First-principles data

Co2TaGa [Fm-3m], (111) surface, ending in half a plane of Ga over Co
functional: r²SCAN
surface energy: 2.83 J/m²

BaEuGa4O8 [Imm2]
functional: r²SCAN
nearest neighbours (Ga–O): 1.85 Å
nearest neighbours (Eu–O): 2.49 Å
nearest neighbours (Ba–O): 2.77 Å